Computed values

At the PBEsol level, orthorhombic Co2InB2 (space group Cmmm, orthorhombic) shows a unit cell volume of 100.5 Å³ and a number of formula units Z of 2.

According to r²SCAN, hexagonal Sc3Pt2In3 (space group P-62m, hexagonal) has a volume of the unit cell (Z = 1) of 161.9 Å³ and a volume per atom of 20.24 Å³.

At the r²SCAN level, half-Heusler YPdBi (space group F-43m) shows a cell volume V (12 atoms) of 299.1 Å³ and a volume per atom of 24.93 Å³.

According to r²SCAN, orthorhombic Al3In3P2Bi3Sb (space group Pmm2, orthorhombic) has a volume of the unit cell of 360.8 Å³ and a number of formula units Z of 1.

According to PBEsol, orthorhombic HfZrTaO6 (space group Cmcm, orthorhombic) has a unit cell volume of 378.5 Å³, a number of formula units Z of 4 and a volume per atom of 10.51 Å³.

According to r²SCAN, tetragonal Sr3Sn4Bi (space group I4/mcm, tetragonal) has a volume of the conventional unit cell of 1043 Å³ and a number of atoms in the cell of 32.

According to r²SCAN, orthorhombic K2AgNbS4 (space group Fddd, orthorhombic) has a cell volume (Z = 8) of 1790 Å³.

According to PBE, orthorhombic TaNiAl (space group Amm2, orthorhombic) has a volume of the unit cell (24 atoms) of 339.4 Å³.

At the r2SCAN+U level, tetragonal Sr3V2W2O12 (space group P4/mmm, tetragonal) shows a unit-cell volume (19 atoms) of 233.9 Å³.

According to MACE-MPA-0+D3(BJ) (machine-learned potential), monoclinic Al6P3As2Sb (space group Cm, monoclinic) has a volume of the unit cell of 531.1 Å³ and a number of atoms in the cell of 24.

According to PET-OMat-S (machine-learned potential), Sc4HfTiIn6 (space group I4/mmm) has a unit cell volume of 522.8 Å³ and a number of formula units Z of 2.

According to r²SCAN, orthorhombic Sc5Ni2Al3 (space group Cmcm, orthorhombic) has a unit cell volume (40 atoms) of 764.4 Å³.